According to MEAM (force field), Fe2Co4Ni (C2/m) has a volume of the unit cell of 158.6 Å³, a number of formula units Z of 2 and a volume per atom of 11.33 Å³.
According to r²SCAN, C14 Os2Yb has a unit cell volume (Z = 4) of 209.4 Å³ and a volume per atom of 17.45 Å³.
According to PBE+D3(BJ), Al4AsSb3 (P-43m, cubic) has a conventional cell volume (8 atoms) of 219.8 Å³ and a volume per atom of 27.47 Å³.
At the LDA level, PdAg2Cu (I4/mmm, tetragonal) shows a unit cell volume of 114.7 Å³ and a number of atoms in the cell of 8.
According to r²SCAN, BeMnSe2 (I-42d, tetragonal) (remark: not the ground state) has a unit cell volume (16 atoms) of 336.8 Å³ and a volume per atom of 21.05 Å³.
According to PBE, WNbSi4 (P4/mmm, tetragonal) has a unit-cell volume (Z = 1) of 85.37 Å³.
At the r2SCAN+rVV10 level, C8H24N2O4S (P42/nmc) shows a conventional cell volume (Z = 2) of 592.0 Å³.
At the PBEsol level, AlWV4 (P4/mmm, tetragonal) shows a cell volume V of 82.27 Å³, a number of formula units Z of 1 and a volume per atom of 13.71 Å³.
At the PET-OMAD-S (machine-learned potential) level, MgGa2Se2Te2 (C2) shows a unit cell volume (14 atoms) of 393.8 Å³.
According to r²SCAN, Al2Ni2RuGe (I4/mmm, tetragonal) has a cell volume of 296.5 Å³ and a number of formula units Z of 4.
At the PET-OMat-S (machine-learned potential) level, YLiSe2 (I4_1/amd, tetragonal) shows a unit-cell volume (Z = 4) of 374.8 Å³ and a volume per atom of 23.43 Å³.
At the r2SCAN+U level, MnFe6In4TiO18 (P21212) shows a volume of the unit cell of 693.0 Å³ and a number of atoms in the cell of 60.
At the r²SCAN level, Li4BeN2 (Cm) shows a unit-cell volume of 119.0 Å³ and a number of formula units Z of 2.
At the r²SCAN level, CaLi2Si (Fm-3m, cubic) shows a conventional cell volume (16 atoms) of 281.9 Å³.
At the SevenNet-l3i5 (machine-learned potential) level, bct tin (I4/mmm, tetragonal) shows a cell volume (2 atoms) of 56.22 Å³.
At the r²SCAN level, ScZr2Sb (P42/mmc) shows a unit cell volume of 177.7 Å³ and a number of atoms in the cell of 8.
According to vdW-DF2, YHSe2 (P21/m) has a volume of the conventional unit cell of 212.0 Å³, a number of atoms in the cell of 8 and a volume per atom of 26.50 Å³.
At the r²SCAN level, AlCuTi2 (Amm2, orthorhombic) shows a cell volume (8 atoms) of 123.9 Å³.
At the r2SCAN+rVV10 level, YH (P42/mmc) shows a conventional cell volume (4 atoms) of 68.68 Å³ and a volume per atom of 17.17 Å³.
According to optB88-vdW, Nb2C (niobium subcarbide) (Pnnm, orthorhombic) has a unit cell volume of 84.22 Å³ and a number of atoms in the cell of 6.
At the PET-OMat-S (machine-learned potential) level, NiPt12Re3 (P4/mmm, tetragonal) shows a conventional cell volume (Z = 1) of 243.7 Å³ and a volume per atom of 15.23 Å³.
At the r²SCAN level, Cd4SSe2Te (R3m, rhombohedral) (remark: doubtful) shows a volume of the unit cell (hexagonal axes) of 564.4 Å³ and a number of formula units Z of 3.
According to r²SCAN, TiSc3N4 (Cmmm, orthorhombic) has a volume of the conventional unit cell of 172.6 Å³, a number of atoms in the cell of 16 and a volume per atom of 10.79 Å³.
At the PBEsol level, Ag2ZnSnS4 (Pmc21) shows a volume of the conventional unit cell of 357.5 Å³ and a number of formula units Z of 2.